compound  symmetry  case  method  result
Na2BaO2  P-3m1  -  HSE  calculated VBM–CBM gap 4.3 eV
BMo₂O₁₂Sb₃  No. 1  gap: G0W0, wavelength: 589, thickness: 500  r2SCAN with independent particles and G0W0's gap  variation of the optical absorption onset with polarisation 0.26 eV; optical absorption coefficient α at 589 nm 0.00 per μm; photovoltaic efficiency limit for an absorber thickness of 500 nm 0.0 %; ion-clamped dielectric constant within the independent-particle approximation (IPA) 4.20; Abbe number 23.5
C₄SiSn₃  No. 215  -  GGA-PBE  V/N 15 Å³/atom
AgMg2InS4  Cm  -  phonons at Γ and the response to a field (r2SCAN)  relative permittivity εr (static, AMSET input) 8.2; effective polar phonon energy 32 meV